First-principles data

Within HSE, P substituting for As (PAs) in Co$_5$Ta$_4$As$_5$ [I-4, #82] (site 8g at 0.09 0.21 0.75) is found to have a transition level above valence band (+1/0) of 1.01 eV and a transition level below conduction band (+1/0) of 0.87 eV.
A H interstitial defect ($\mathrm{H_{i}}$) in WIn$_6$O$_{12}$ [R-3, #148] was studied in r2SCAN with HSE06 band edges (remark: further charges may be stable), where its transition level above valence band (+1/0) equals 3.53 eV and its transition level below conduction band (+1/0) equals 0.17 eV.
Within HSE, a N interstitial defect ($\mathrm{N_{i}}$) in glassy O$_{0.6364}$La$_{0.1818}$Si$_{0.1818}$ (mean over sites) (remark: this method failed its lab check; a learned potential made the glass) is found to have a transition level above valence band (-2/-3) of 2.74 eV, a transition level below conduction band (-2/-3) of 3.09 eV, a transition level above valence band (+1/-1) of 2.86 eV, a transition level below conduction band (+1/-1) of 2.97 eV, a transition level above valence band (0/-2) of 3.43 eV and a transition level below conduction band (0/-2) of 2.40 eV.
Within HSE, Mg substituting for Sc (MgSc) in Sc$_2$Se$_3$ [C2/m, #12] (site 2d at 0 0.5 0.5) is found to have a transition level above valence band (0/-1) of 0.01 eV and a transition level below conduction band (0/-1) of 1.39 eV.
H substituting for O (HO) in β-Ga$_2$O$_3$ [C2/m, #12] (site 4i at 0.5 0 0.76) was studied in r2SCAN with HSE06 band edges (remark: further charges may be stable), where its transition level above valence band (+1/-1) equals 4.13 eV and its transition level below conduction band (+1/-1) equals 0.05 eV.
Within r²SCAN, Cd on Ga's site next to interstitial Ga in wurtzite GaN [P63mc] is found to have a transition level above valence band (+2/0) of 2.15 eV.
Within HSE, a vacancy on the S sublattice (VS) in Bi$_2$Ge$_2$S$_5$ [P-3m1, #164] (site 1a at 0 0 0) (remark: further charges may be stable; By its imaginary polar vibration the perfect crystal would distort at 0 K, and these numbers are for the undistorted form) is found to have a transition level above valence band (+2/+1) of 0.98 eV, a transition level below conduction band (+2/+1) of 0.00 eV, a transition level above valence band (+1/0) of 0.98 eV and a transition level below conduction band (+1/0) of 0.00 eV.
Within r²SCAN, a Ca–Ti defect pair (CaHf–TiHf) in monoclinic HfO$_2$ (remark: the host may rearrange around Ca_Hf–Ti_Hf(+1); the host may rearrange around Ca_Hf–Ti_Hf(0)) is found to have a transition level above valence band (+1/0) of -0.23 eV.
Within HSE, C on Si's site next to Cl on C's site in 4H-SiC [P63mc] (remark: C_Si–Cl_C(-1) can rearrange into a lower defect; C_Si–Cl_C can rearrange into a lower defect) is found to have a transition level above valence band (0/-1) of 2.91 eV and a transition level below conduction band (0/-1) of 0.23 eV.
A vacancy on the O sublattice (VO) in Nb$_3$AgO$_8$ [Ibam, #72] (site 8j at 0.11 0.57 0) was studied in DD-RSH-CAM (remark: further charges may be stable), where its transition level above valence band (+2/0) equals 2.86 eV and its transition level below conduction band (+2/0) equals 0.91 eV.
Within r2SCAN+rVV10 with HSE06 band edges, In vacancy in CuAu-ordered InAlAs2 [P-4m2] is found to have a transition level above valence band (-1/-2) of 0.75 eV, a transition level below conduction band (-1/-2) of 0.78 eV, a transition level above valence band (-2/-3) of 1.15 eV and a transition level below conduction band (-2/-3) of 0.38 eV.
Within r2SCAN with HSE06 band edges, Se vacancy in Cu2MgSiSeS3 [Cm] is found to have a transition level above valence band (+2/0) of 0.56 eV, a transition level below conduction band (+2/0) of 2.12 eV, a transition level above valence band (0/-1) of 2.01 eV, a transition level below conduction band (0/-1) of 0.67 eV, a transition level above valence band (-1/-2) of 2.46 eV and a transition level below conduction band (-1/-2) of 0.22 eV.
Lithium on the strontium site in rhombohedral RhInSr3O6 [R-3c, No. 167] was studied in HSE (remark: further charges may be stable), where its transition level above valence band (0/-1) equals 0.69 eV and its transition level below conduction band (0/-1) equals 2.63 eV.
Within HSE, a vacancy on the N sublattice (VN) in HfBaN$_2$ [P4/nmm, #129] (site 2c at 0.25 0.25 0.68) (remark: further charges may be stable) is found to have a transition level above valence band (+2/+1) of 0.95 eV, a transition level below conduction band (+2/+1) of 1.34 eV, a transition level above valence band (+1/0) of 2.29 eV and a transition level below conduction band (+1/0) of 0.00 eV.
N substituting for Se (NSe) in K$_2$GeSe$_3$ [P-1, #2] (site 2i at 0.28 0.96 0.47) was studied in r2SCAN+rVV10 with HSE06 band edges, where its transition level above valence band (0/-1) equals 1.14 eV and its transition level below conduction band (0/-1) equals 1.53 eV.
Interstitial Li in type-II clathrate Ge [Fd-3m] was studied in HSE, where its transition level above valence band (+1/0) equals 1.40 eV and its transition level below conduction band (+1/0) equals 0.02 eV.